Computed values

Q: What does r2SCAN+rVV10 give for In2MgTe4 (I-4)?
A: The bulk modulus is 28 GPa.

Task: estimate the DFT-r2SCAN result for SnPd6Y (P4/mmm).
Answer: states at the Fermi level per eV per atom of its element (Y 4d) 0.18, states at the Fermi level per eV per atom of its element (Pd 4d) 0.11, states at the Fermi level per eV per atom of its element (Sn 5s) 0.023 and states at the Fermi level per eV per atom of its element (Sn 5p) 0.25

Q: What does r2SCAN + SOC give for C15H26O3S (P1)?
A: The r2SCAN gap with the coupling is 4.76 eV.

Q: What does r2SCAN + SOC give for mobile electrons in Ag3K3As2 (R-3m)?
A: The highest power factor over relaxation time (with a coefficient of at least 100 microvolt per K, 300 K) is 4.0 ×10¹⁰ W/(m K² s) and the highest power factor over relaxation time (with a coefficient of at least 100 microvolt per K, 600 K) is 31 ×10¹⁰ W/(m K² s).